Computed values

Compound & Space group & Theory & Result \\
\hline
Nb$_{4}$Pd & C2/m & DFT (r2SCAN) & free-carrier plasma frequency 4.59 eV; square root of the mean-square Fermi velocity 3.98 ×10⁵ m/s; product of resistivity and mean free path 10.2 ×10⁻¹⁶ Ω m²; minimum plasma frequency 4.07 eV; Drude plasma energy (maximum over directions) 4.93 eV; ρλ along the most favorable axis 9.10 ×10⁻¹⁶ Ω m² \\
Mg3FeAl8Si10O36 & C2 & r2SCAN+U & convex hull distance ΔE$_{hull}$ 3 meV/atom; volumetric mass density 2.55 g/cm^3 \\
NH$_{6}$AsO$_{4}$ (ammonium dihydrogen arsenate) & I$\bar{4}$2d & GW (G₀W₀@r2SCAN) & computed band gap 7.90 eV \\
BaPd$_{4}$In$_{2}$Sn & R$\bar{3}$m & DFT (r2SCAN) & zz component of the Ba electric-field-gradient tensor in its principal axis system -8.02 ×10²¹ V/m²; electric field gradient asymmetry η at the barium nucleus 0.00; magnitude of e²qQ/h at the Ba site 45.8 MHz; Ba NQR frequency ν$_{NQR}$ (highest line) 22.9 MHz; zz component of the In electric-field-gradient tensor in its principal axis system 10.0 ×10²¹ V/m²; electric field gradient asymmetry η at the indium nucleus 0.00 \\